Calculations on CrKr2F10 (space group R-3m) with the Bethe-Salpeter equation (on r²SCAN's bands) yield a lowest singlet exciton binding energy from the Bethe–Salpeter equation of 3.465 eV, an energy offset ΔE of the lowest optically bright exciton from the lowest singlet state of 1460 meV, an energy of the first non-dark singlet exciton relative to the lowest singlet of 753 meV, a total oscillator strength density of the lowest-lying bright exciton of 0.20 per nm³, an oscillator strength f of the lowest-energy bright exciton, maximized over light polarization of 0.3 per nm³ and a ΔE<sub>ST</sub> of 602.4 meV.

With the Bethe-Salpeter equation (on r²SCAN's bands), we obtain for O<sub>9</sub>Te<sub>4</sub> (space group R-3) a lowest singlet exciton binding energy from the Bethe–Salpeter equation of 0.529 eV, a ΔE<sub>ST</sub> of 187.2 meV, an oscillator strength f of the lowest-energy bright exciton, maximized over light polarization of 3.7 per nm³, a total oscillator strength density of the lowest-lying bright exciton of 2.43 per nm³, an energy of the first non-dark singlet exciton relative to the lowest singlet of 0.000 meV and an energy offset ΔE of the lowest optically bright exciton from the lowest singlet state of 110 meV.

Calculations on Dy<sub>2</sub>LiO<sub>6</sub>Ta (space group P2<sub>1</sub>/c) (gap: G0W0) with the Bethe-Salpeter equation (on r²SCAN's bands) yield a lowest singlet exciton binding energy from the Bethe–Salpeter equation of 1.177 eV, an energy offset ΔE of the lowest optically bright exciton from the lowest singlet state of 132 meV, an energy of the first non-dark singlet exciton relative to the lowest singlet of 132 meV, a total oscillator strength density of the lowest-lying bright exciton of 0.42 per nm³, an oscillator strength f of the lowest-energy bright exciton, maximized over light polarization of 1.3 per nm³ and a ΔE<sub>ST</sub> of 205.8 meV.

With the Bethe-Salpeter equation (on r²SCAN's bands), we obtain for Rb2MgI4 (space group P21/m) a lowest singlet exciton binding energy from the Bethe–Salpeter equation of 0.569 eV, an energy offset ΔE of the lowest optically bright exciton from the lowest singlet state of 0.000 meV, an energy of the first non-dark singlet exciton relative to the lowest singlet of 0.000 meV, a total oscillator strength density of the lowest-lying bright exciton of 1.44 per nm³, an oscillator strength f of the lowest-energy bright exciton, maximized over light polarization of 4.3 per nm³ and a ΔE<sub>ST</sub> of 163.8 meV.

With the Bethe-Salpeter equation (on r²SCAN's bands), we obtain for Sc2In4O9 (space group P-3c1) a lowest singlet exciton binding energy from the Bethe–Salpeter equation of 0.238 eV, a ΔE<sub>ST</sub> of 24.0 meV, an energy of the first non-dark singlet exciton relative to the lowest singlet of 0.000 meV and an energy offset ΔE of the lowest optically bright exciton from the lowest singlet state of 126 meV.

Calculations on Ag2BeSiO4 (space group I-4) with the Bethe-Salpeter equation (on r²SCAN's bands) yield a lowest singlet exciton binding energy from the Bethe–Salpeter equation of 0.482 eV and an energy of the first non-dark singlet exciton relative to the lowest singlet of 0.000 meV.

With the Bethe-Salpeter equation (on r²SCAN's bands), we obtain for Rb2CdO2 (space group Pbcn) a lowest singlet exciton binding energy from the Bethe–Salpeter equation of 0.435 eV, a ΔE<sub>ST</sub> of 229.5 meV, an oscillator strength f of the lowest-energy bright exciton, maximized over light polarization of 0.811 per nm³, a total oscillator strength density of the lowest-lying bright exciton of 0.27 per nm³, an energy of the first non-dark singlet exciton relative to the lowest singlet of 0.000 meV and an energy offset ΔE of the lowest optically bright exciton from the lowest singlet state of 0.000 meV.

With the Bethe-Salpeter equation (on r²SCAN's bands), we obtain for Ba2VN3 (space group Cmce) a lowest singlet exciton binding energy from the Bethe–Salpeter equation of 0.275 eV, a ΔE<sub>ST</sub> of 35.9 meV, an oscillator strength f of the lowest-energy bright exciton, maximized over light polarization of 3.133 per nm³, a total oscillator strength density of the lowest-lying bright exciton of 1.04 per nm³, an energy of the first non-dark singlet exciton relative to the lowest singlet of 218 meV and an energy offset ΔE of the lowest optically bright exciton from the lowest singlet state of 218 meV.